compound & method & remark & result \\
\hline
amorphous Ge33As8Te59 & r2SCAN with HSE06's shift & a learned potential made the glass; this method failed a lab check: Tauc gap, between like materials & calculated E$_{g}$ (Tauc) 0.460 eV \\
amorphous tantalum aluminum titanium oxide (Al/(Ta+Al+Ti) = 0.28, Ti/(Ta+Al+Ti) = 0.2) & r2SCAN with HSE06's shift & a learned potential made the glass & calculated E$_{g}$ (Tauc) 4.382 eV; n at 633 nm 2.046 \\